Computed values

With PBE, we obtain for Ce2S5Sn [Pbam, orthorhombic] a calculated band-gap energy of 0.0 eV.